Simulation summary

[MACE-MPA-0 (machine-learned potential)] PbS3Se3Zn5 (space group P3m1): cell volume V = 290.1 Å³, number of atoms in the cell = 12
[r2SCAN] LaAc2MnO (space group P4/mmm): cell volume V (5 atoms) = 142.9 Å³, volume per atom = 28.58 Å³